* Ni5Al2Ge (space group I4/mmm): r²SCAN elastic stiffness constant C11 279 GPa, elastic stiffness constant C12 112 GPa, elastic stiffness constant C13 177 GPa, elastic stiffness constant C33 218 GPa, elastic stiffness constant C44 124 GPa, elastic stiffness constant C66 86.6 GPa
* orthorhombic CaBi2SnO8 (space group Cmmm): r²SCAN elastic stiffness constant C44 45.0 GPa, elastic stiffness constant C55 86.9 GPa, elastic stiffness constant C66 24.0 GPa
* orthorhombic Ba2CaWN4 (space group Fddd): r²SCAN elastic stiffness constant C44 37.7 GPa, elastic stiffness constant C55 50.0 GPa, elastic stiffness constant C66 40.7 GPa
* K3TiF6 (space group P-1): r2SCAN+U elastic stiffness constant C45 -1.5 GPa, elastic stiffness constant C46 1.2 GPa, elastic stiffness constant C56 4.8 GPa
* tetragonal SrCaGe2N4 (space group I-4): r²SCAN elastic stiffness constant C16 -5.5 GPa
* cubic FrCl (space group Pm-3m): r2SCAN+rVV10 elastic stiffness constant C11 39.5 GPa, elastic stiffness constant C12 11.6 GPa, elastic stiffness constant C44 11.6 GPa
* orthorhombic YPt2Si (space group Cmcm): r²SCAN elastic stiffness constant C11 224 GPa, elastic stiffness constant C12 135 GPa, elastic stiffness constant C13 138 GPa, elastic stiffness constant C22 241 GPa, elastic stiffness constant C23 71.8 GPa, elastic stiffness constant C33 358 GPa
* triclinic AgNi(SO4)F (space group P-1): r2SCAN+U elastic stiffness constant C11 106 GPa, elastic stiffness constant C12 66.1 GPa, elastic stiffness constant C13 49.0 GPa, elastic stiffness constant C22 143 GPa, elastic stiffness constant C23 53.7 GPa, elastic stiffness constant C33 112 GPa